- CoSr2O3Cl [P2/c]: r²SCAN+U conventional cell volume (28 atoms) 439.3 Å³, volume per atom 15.69 Å³
- Pd2LaMgGe2 [P-3m1]: DFT (PBEsol) volume of the unit cell 113.7 Å³, number of formula units Z 1
- Ba3BO4F [I4/mcm]: r2SCAN meta-GGA unit cell volume (36 atoms) 548.3 Å³, volume per atom 15.23 Å³
- ZnMgSSe [Pmm2]: r2SCAN meta-GGA conventional cell volume 90.78 Å³, number of formula units Z 1